Calculated properties

Ga3ScCa (space group #63) | r2SCAN | energy above hull 55 meV/atom | cohesive energy 3.51 eV/atom | states at Fermi level 0.54 per eV per atom | unenhanced Sommerfeld coefficient 6.40 mJ/(mol K²) | density 4.62 g/cm³
Hf3Cu4Ge2 (space group P-62m) | r2SCAN | vibrational entropy (50 K) 27.9 J/(mol K) | vibrational entropy (100 K) 101.7 J/(mol K) | vibrational entropy (200 K) 224.1 J/(mol K) | vibrational entropy (298 K) 306.9 J/(mol K) | vibrational entropy (600 K) 459.0 J/(mol K) | vibrational entropy (1000 K) 572.4 J/(mol K)
Al5IrTi (space group #123) | PBEsol+DMFT | electronic heat capacity coefficient γ 7.819 mJ/(mol K²)
AgCaAs (space group #189) | r2SCAN | energy above hull 0.0 meV/atom | cohesive energy 3.51 eV/atom | states at Fermi level 0.003 per eV per atom | unenhanced Sommerfeld coefficient 0.024 mJ/(mol K²) | density 5.77 g/cm³
CuRh4Fe (space group #123) | r2SCAN | energy above hull 101 meV/atom | cohesive energy 5.04 eV/atom | states at Fermi level 1.31 per eV per atom | unenhanced Sommerfeld coefficient 18.54 mJ/(mol K²) | density 11.15 g/cm³
Co12Eu2P7 (space group #174) | r2SCAN | energy above hull 3 meV/atom | cohesive energy 4.66 eV/atom | states at Fermi level 0.41 per eV per atom | unenhanced Sommerfeld coefficient 20.4 mJ/(mol K²) | density 8.04 g/cm³
Cu2CaC2 (space group #70) | PBEsol+DMFT | electronic heat capacity coefficient γ 5.645 mJ/(mol K²)
SnZn2La2 (space group #65) | r2SCAN | energy above hull 46 meV/atom | cohesive energy 3.41 eV/atom | states at Fermi level 0.71 per eV per atom | unenhanced Sommerfeld coefficient 8.40 mJ/(mol K²) | density 6.82 g/cm³ | formation energy with spin-orbit coupling -0.594 eV/atom